Simulation summary

formula, space group, functional, remark, result
cesium tribromide (CsBr₃), #2, r²SCAN+SOC, -, conventional cell volume 383.8 Å³; number of formula units Z 2
CdZnSeTe, #24, r²SCAN, -, volume of the conventional unit cell 457.0 Å³; number of atoms in the cell 16; volume per atom 28.56 Å³
Y3CuO, Cmcm, r²SCAN, -, volume of the conventional unit cell (20 atoms) 407.6 Å³; volume per atom 20.38 Å³
MgInSnAs3, Imm2, r²SCAN+rVV10, -, volume of the unit cell 331.9 Å³; number of atoms in the cell 12; volume per atom 27.66 Å³
BeZn₃S₄, #156, LDA, -, cell volume (8 atoms) 138.9 Å³
Sc₄SiPSe₂, #10, r²SCAN, -, unit-cell volume 161.0 Å³; number of atoms in the cell 8; volume per atom 20.12 Å³
SrCaNi₂H₆, #123, r²SCAN, -, volume of the unit cell 91.50 Å³; number of atoms in the cell 10; volume per atom 9.150 Å³
Cr2Fe5Ni, I4/mmm, r²SCAN, doubtful, cell volume V 188.5 Å³; number of atoms in the cell 16
RhPb, P6/mmm, HSE06+D3, -, cell volume V (Z = 3) 118.6 Å³; volume per atom 19.77 Å³
Pb₂SnCl₆, #136, r²SCAN+rVV10, -, unit cell volume 583.7 Å³; number of atoms in the cell 18; volume per atom 32.43 Å³
Ba₁₆Zr₇WO₃₂, #123, r²SCAN0, -, unit cell volume (Z = 1) 929.0 Å³
LiGaN, #164, r²SCAN, -, conventional cell volume 63.60 Å³; number of formula units Z 2
SrBiO₃, #148, HSE06, -, "volume of the unit cell (hexagonal axes, 30 atoms) 467.1 Å³"
CaZn5O6, P-4m2, PBE, -, conventional cell volume (12 atoms) 158.2 Å³; volume per atom 13.18 Å³
TaMn₄PtC₂, #71, MACE-MPA-0 (machine-learned potential), -, unit cell volume 176.6 Å³; number of atoms in the cell 16
RhMnSe₄, #10, rev-vdW-DF2, -, cell volume 117.9 Å³; number of atoms in the cell 6